{"compound": "VMo3Se7Te", "space_group": "P3m1, No. 156", "method": "optB88-vdW", "remark": "another spin order may be lower", "net moment per formula unit [μB]": 0.89}
{"compound": "B2O3", "space_group": "P41212, No. 92", "method": "r2SCAN+rVV10", "net moment per formula unit [μB]": 0.00}
{"compound": "Fe3RuZn2Ge2", "space_group": "I4mm, No. 107", "method": "PBE", "remark": "another spin order may be lower", "net moment per formula unit [μB]": 2.78}
{"compound": "CuFeSc2O5", "space_group": "P63/mmc, No. 194", "method": "r2SCAN+U", "net moment per formula unit [μB]": 0.00}
{"compound": "Ca3FeNb2O9", "space_group": "P-3m1, No. 164", "method": "PBEsol", "remark": "another spin order may be lower", "net moment per formula unit [μB]": 4.00}
{"compound": "Cs2Sn2IBr5", "space_group": "P4/mbm", "method": "r2SCAN+rVV10", "net moment per formula unit [μB]": 0.00}
{"compound": "MgAl2TeSe3", "space_group": "P1, No. 1", "method": "r2SCAN+rVV10", "net moment per formula unit [μB]": 0.00}
{"compound": "YNi3", "space_group": "Pm-3m", "method": "LDA", "net moment per formula unit [μB]": 0.00}
{"compound": "CuZnF4", "space_group": "Cmmm", "method": "PBE", "remark": "other calculations of this phase find no net moment", "net moment per formula unit [μB]": 1.00}
{"compound": "Rb5TcO4F2", "space_group": "Amm2, No. 38", "method": "r2SCAN", "net moment per formula unit [μB]": 0.00}
{"compound": "MnMoP2", "space_group": "P63/mmc, No. 194", "method": "HSE06", "remark": "other calculations of this phase find no net moment", "net moment per formula unit [μB]": 4.97}
{"compound": "LiU2O6", "space_group": "R3, No. 146", "method": "r2SCAN+U", "remark": "the magnetic order is undecided", "net moment per formula unit [μB]": 1.00}
{"compound": "Cs2LuGaO4", "space_group": "P63mc, No. 186", "method": "r2SCANh", "net moment per formula unit [μB]": 0.00}
{"compound": "NaPd3Hg4Tl", "space_group": "P6/mmm", "method": "r2SCAN", "net moment per formula unit [μB]": 0.00}
{"compound": "Zr2TiMnAl3", "space_group": "P6mm, No. 183", "method": "r2SCAN", "remark": "doubtful; another spin order may be lower", "net moment per formula unit [μB]": 2.13}
{"compound": "NiBe2", "space_group": "I4/mmm, No. 139", "method": "PBE", "net moment per formula unit [μB]": 0.00}
{"compound": "Ti2VC3", "space_group": "P-3m1, No. 164", "method": "r2SCAN", "net moment per formula unit [μB]": 0.00}
{"compound": "Rb3Bi2I6Br3", "space_group": "P21/c, No. 14", "method": "r2SCAN+rVV10", "net moment per formula unit [μB]": 0.00}
{"compound": "GeNb2O7", "space_group": "P1, No. 1", "method": "r2SCAN+rVV10", "net moment per formula unit [μB]": 0.00}
{"compound": "Cd(OH)F", "space_group": "Pmn21, No. 31", "method": "optB86b-vdW", "net moment per formula unit [μB]": 0.00}
{"compound": "ZrMnSi", "space_group": "Pnma, No. 62", "method": "r2SCAN", "net moment per formula unit [μB]": 0.00}
{"compound": "Cu7AgP16", "space_group": "P1, No. 1", "method": "r2SCAN", "net moment per formula unit [μB]": 0.00}
{"compound": "YbH2", "space_group": "Pnma", "method": "PBE", "net moment per formula unit [μB]": 0.00}
{"compound": "K2NaMnO4", "space_group": "P21/m, No. 11", "method": "r2SCAN+U", "remark": "the magnetic order is undecided", "net moment per formula unit [μB]": 2.0}
{"compound": "Ba3Sr2Ca7", "space_group": "P2/m, No. 10", "method": "r2SCAN", "net moment per formula unit [μB]": 1.01}
{"compound": "FePtNi2", "space_group": "P-6m2", "method": "PBE", "remark": "another spin order may be lower", "net moment per formula unit [μB]": 4.23}
{"compound": "Ga8As7P", "space_group": "F-43m, No. 216", "method": "r2SCAN", "net moment per formula unit [μB]": 0.00}
{"compound": "Pt8Sb", "space_group": "I4/mmm, No. 139", "method": "r2SCAN", "net moment per formula unit [μB]": 0.00}
{"compound": "LaFe3Si2", "space_group": "P6/mmm, No. 191", "method": "r2SCAN", "net moment per formula unit [μB]": 0.00}
{"compound": "Ti6Zn4AlCd", "space_group": "C2/m, No. 12", "method": "r2SCAN", "remark": "doubtful; another spin order may be lower", "net moment per formula unit [μB]": 5.45}
{"compound": "Li4Fe3AlO8", "space_group": "R-3m, No. 166", "method": "r2SCAN+U", "net moment per formula unit [μB]": 0.00}
{"compound": "HoPt4", "space_group": "Imma, No. 74", "method": "r2SCAN", "remark": "4f moments left out", "net moment per formula unit [μB]": 0.00}